Calculated properties

P-3m1 La2O3(0001) on Pnma SrIn2O4(001); r2SCAN+rVV10 with HSE06 band edges; band offset VBM(La2O3) − VBM(SrIn2O4) 0.850 eV; band offset CBM(La2O3) − CBM(SrIn2O4) 2.64 eV
NaCl(100) [Fm-3m]/PrOI(001) [P4/nmm] junction; r2SCAN+rVV10 with HSE06 band edges (remark: 4f levels left out); band offset VBM(NaCl) − VBM(PrOI) -0.697 eV; band offset CBM(NaCl) − CBM(PrOI) 1.67 eV
Zn2SnO4(100) [Imma] [spinel (110)]/SiB3(010) [Imma] junction; r2SCAN+rVV10 with HSE06 band edges; band offset VBM(Zn2SnO4) − VBM(SiB3) -1.89 eV; band offset CBM(Zn2SnO4) − CBM(SiB3) -1.26 eV
AlInP2(001) [P-4m2] [zincblende (100)]/GaAs(100) [F-43m] junction, lattice match 2; r2SCAN+rVV10 with HSE06 band edges; band offset VBM(AlInP2) − VBM(GaAs) -0.708 eV; band offset CBM(AlInP2) − CBM(GaAs) 0.173 eV; vs observed: the interface of GaAs with In0.5Al0.5P: valence band offset 0.62 eV (GaAs's edge is the higher), conduction band offset 0.31 eV (In0.5Al0.5P's edge is the higher)
ZnWO4(111) [P2/c]/ZrO2(11-1) [P21/c] junction; r2SCAN+rVV10 with HSE06 band edges; band offset VBM(ZnWO4) − VBM(ZrO2) -0.16 eV; band offset CBM(ZnWO4) − CBM(ZrO2) -1.01 eV
Li2S(110) [Fm-3m]/CuGaSe2(110) [I-42d] junction; r2SCAN+rVV10 with HSE06 band edges; band offset VBM(Li2S) − VBM(CuGaSe2) -1.77 eV; band offset CBM(Li2S) − CBM(CuGaSe2) 1.19 eV
CdSnAs2(101) [I-42d]/ZrSiO4(100) [I41/amd] junction; r2SCAN+rVV10 with HSE06 band edges; band offset VBM(CdSnAs2) − VBM(ZrSiO4) 4.25 eV; band offset CBM(CdSnAs2) − CBM(ZrSiO4) -2.05 eV
P21/m ZrS3(001) on Ia-3 In2O3(110); r2SCAN+rVV10 with HSE06 band edges; band offset VBM(ZrS3) − VBM(In2O3) -0.215 eV; band offset CBM(ZrS3) − CBM(In2O3) -0.851 eV